Computed values

At the r2SCAN meta-GGA level, Ac₂ScGaO₆ in #14 shows a unit-cell volume of 261.6 Å³, a number of atoms in the cell of 20 and a volume per atom of 13.08 Å³.
At the r2SCAN meta-GGA level, AgAsSe₂ in #13 shows a unit cell volume (16 atoms) of 463.2 Å³.
According to r2SCAN meta-GGA, SeS in P3121 has a volume of the unit cell (6 atoms) of 170.2 Å³.
According to GGA-PBEsol, Pt₃Ir₂PdNi₆ in #25 has a conventional cell volume (12 atoms) of 151.8 Å³.
At the GGA-PBEsol level, diniobium pentoxide (Nb₂O₅) in #139 shows a unit cell volume (Z = 2) of 270.2 Å³ and a volume per atom of 19.30 Å³.
According to r2SCAN meta-GGA, eta-Mn3N2 in I4/mmm has a volume of the conventional unit cell (Z = 2) of 105.8 Å³.
According to GGA-PBEsol, AlGe in Cmc21 has a volume of the unit cell (Z = 4) of 171.0 Å³.
At the r2SCAN meta-GGA level, Re8CuBe5 in P4/mmm shows a cell volume of 173.0 Å³ and a number of atoms in the cell of 14.
At the GGA-PBEsol level, Hg2Zn3S2Se3 in R3m shows a conventional cell volume (hexagonal axes) of 707.5 Å³, a number of formula units Z of 3 and a volume per atom of 23.58 Å³.
According to MACE-MPA-0 (machine-learned potential), TaRhAl in #74 has a cell volume (12 atoms) of 184.5 Å³.
According to r2SCAN meta-GGA, InGa₅Sb₆ in #146 has a unit-cell volume (hexagonal axes, Z = 3) of 1073 Å³ and a volume per atom of 29.81 Å³.
At the SevenNet-l3i5 (machine-learned potential) level, alpha-lithium aluminium oxide shows a cell volume V (hexagonal axes) of 99.62 Å³ and a number of atoms in the cell of 12.
At the r2SCAN meta-GGA level, YbCoIn2 in Cmcm shows a unit-cell volume (16 atoms) of 328.2 Å³.
At the HSE06 hybrid DFT level, Nb₃W₂Mo₂ in #166 shows a cell volume V (hexagonal axes) of 343.6 Å³ and a number of atoms in the cell of 21.
According to HSEsol, palladium monoselenide (PdSe) in #194 has a cell volume of 70.29 Å³ and a number of atoms in the cell of 4.
At the SevenNet-l3i5 (machine-learned potential) level, MnIr₂ in #65 shows a unit cell volume of 161.7 Å³ and a number of formula units Z of 4.